In2Ga6P7As (Cm), neutral P vacancy (site 5 of 5), 32-atom cell, from the pure elements by r2SCAN+D3(BJ) → E_form 3.15 eV